formula	space group	case	functional	remark	result
CsMnS2	#15	-	r2SCAN+rVV10	-	distance to the next valence band of its spin 0.00 eV
Mg2TeSe	Cm	Li on Mg's site, site 2a at 0.75 0 0.21	DD-RSH-CAM	further charges may be stable	transition level above valence band (0/-1) 0.82 eV; transition level below conduction band (0/-1) 2.93 eV
BiAl0.5Sc0.5O3/LaGaO3 on SrTiO3(001)	-	-	a dielectric-dependent hybrid with spin–orbit coupling	this method failed a lab check: barrier for electrons	electron barrier from the first layer into the second 1.421 eV
BaMn2As2	I4/mmm	-	r2SCAN and PBEsol+U	-	electronic permittivity 11.9; ionic permittivity 10.5; refractive index 3.45; birefringence 0.064; reflectance below the gap 0.303; electronic polarisability 21.9 Å³ per formula unit
CaAg8Bi3	#156	-	r²SCAN	-	elastic constant (C11) 103 GPa; elastic constant (C12) 55.0 GPa; elastic constant (C13) 58.1 GPa; elastic constant (C33) 105 GPa; elastic constant (C44) 11.0 GPa; elastic constant (C14) -0.5 GPa
VF5	P21	-	r2SCAN+rVV10 shifted to the HSE06 gap	-	onset of direct absorption at 1 per μm 4.98 eV; theoretical onset above band gap 0.06 eV; onset of direct absorption at 10 per μm 5.17 eV; direct absorption at 589 nm 0.00 per μm; efficiency of an ideal solar cell 0.5 μm thick by direct absorption 0.0 %
MgH4O2Br2	#12	-	GGA-PBEsol	-	static dielectric constant 5.3
Fe2CoPt5	#55	-	r²SCAN	-	elastic constant (C11) 383 GPa; elastic constant (C12) 138 GPa; elastic constant (C13) 195 GPa; elastic constant (C22) 372 GPa; elastic constant (C23) 194 GPa; elastic constant (C33) 316 GPa
Mg3TiO2(BO3)2	#26	electron transport	r2SCAN with spin–orbit coupling	The electrons are so heavy that they may hop rather than move in bands, which the calculation assumes	Seebeck coefficient at 300 K (doping 1e+18 per cm³) -705 μV/K; Seebeck coefficient at 300 K (doping 1e+19 per cm³) -506 μV/K; Seebeck coefficient at 300 K (doping 1e+20 per cm³) -308 μV/K; Seebeck coefficient at 300 K (doping 1e+21 per cm³) -111 μV/K
HfTi2	P6/mmm	-	PET-OMat-S (machine-learned potential)	-	lowest optical phonon at the zone centre (negative if imaginary) 109.9 cm⁻¹
MnVF4	#65	at 300 K	r2SCAN+U	-	lattice thermal conductivity (a) 7.1 W/(m K); lattice thermal conductivity (b) 7.8 W/(m K); lattice thermal conductivity (c) 14 W/(m K)
C4H9ClO2S	#14	-	r2SCAN+rVV10	-	field gradient Vzz (S) -18.8 ×10²¹ V/m²; field gradient's asymmetry (S) 0.08; quadrupole coupling size (S) 31.6 MHz; highest NQR line (S) 15.8 MHz; field gradient Vzz (Cl) 3.71 ×10²¹ V/m²; field gradient's asymmetry (Cl) 0.30
MgNiGe	#62	-	r²SCAN	-	absorption of a small sphere in water (400 to 700 nm) 20 μm²/μm³; absorption of a small sphere in water (700 to 1350 nm) 4.9 μm²/μm³
PdTe2(0001) (P-3m1)/Ba2BiSbO6(0001) (R-3) interface	-	-	r2SCAN+rVV10	-	shortest distance across 3.28 Å; interface dipole 1.26 eV
NaLi3SiO4	#88	O-site N, site 16f at 0.05 0.42 0.7	r2SCAN with HSE06 band edges	-	transition level above valence band (+1/0) 1.50 eV; transition level below conduction band (+1/0) 4.97 eV; transition level above valence band (0/-1) 3.16 eV; transition level below conduction band (0/-1) 3.31 eV
vertical PtTeS/GeSe heterostructure of monolayers	-	-	r2SCAN+rVV10 with HSE06 band edges	unreliable, as it has next to no gap; this method failed a lab check: barrier for holes	hole barrier from the lower sheet into the upper 0.908 eV
Hf2MoAu	#123	-	r²SCAN	-	formation energy -0.39 eV/atom
RbK2Ni2F7	I4/mmm	-	r2SCAN+U	-	electron mass (in the ab plane) 3.0 m_e
ZnIn2Se2S2	#1	Zn-site Li	r2SCAN+rVV10 with HSE06 band edges	further charges may be stable	emission width at 300 K (electron capture at charge 0) 0.36 eV
Ca5LaAu6	#65	-	r²SCAN	-	mean Bader basin volume (Ca) 13.9 Å³; mean Bader basin volume (La) 21.8 Å³; mean Bader basin volume (Au) 32.9 Å³
Hf2CuSi2	#12	-	r²SCAN	-	reflectance (450 nm) 46 %; reflectance (550 nm) 49 %; reflectance (633 nm) 49 %; reflectance (650 nm) 50 %
Au4InGe	#12	-	r²SCAN	-	field gradient Vzz (In) 12.7 ×10²¹ V/m²; field gradient's asymmetry (In) 0.71; quadrupole coupling size (In) 237 MHz; highest NQR line (In) 37.8 MHz; field gradient Vzz (Ge) -7.34 ×10²¹ V/m²; field gradient's asymmetry (Ge) 0.96
Nb2Ga3Al3	#115	-	r²SCAN	-	mean Bader charge (Nb) -0.04 e; mean Bader charge (Ga) -0.62 e; mean Bader charge (Al) 0.65 e
NaPuMo2O8	#82	-	r²SCAN	-	nearest neighbours (Mo–O) 1.78 Å; nearest neighbours (Pu–O) 2.43 Å; nearest neighbours (Na–O) 2.49 Å
Sb/BAs(001)	-	-	r²SCAN	-	interface energy 0.773 J/m²
Zr3AlC2 MAX phase	P63/mmc	(10-10) surface, ending in ZrAl over ZrC and, on the other side, ending in ZrC over ZrC	r²SCAN	-	mean surface energy 2.65 J/m²; mean tensile surface stress averaged over directions 0.5 N/m
Pr3Si6N11	#100	-	r²SCAN	-	highest polar longitudinal frequency 1181 cm-1
CsCoPuSe3	Cmcm	-	r2SCAN+rVV10	-	quadrupole coupling size (Co) 15.5 MHz; highest NQR line (Co) 3.10 MHz
Mg3NF3 (210)	#221	-	r²SCAN	-	surface energy 1.42 J/m2
PdF2 (palladium(II) fluoride)	#152	-	r²SCAN	-	theoretical least direct gap 1.23 eV
Co2NiPt6	#69	-	r²SCAN	-	states at Fermi level with spin-orbit coupling 0.71 per eV per atom; cohesive energy with spin-orbit coupling 5.09 eV/atom
Sc2Pd3	#63	-	r²SCAN	-	absorption of a small sphere in water (400 to 700 nm) 20 μm²/μm³; absorption of a small sphere in water (700 to 1350 nm) 8.8 μm²/μm³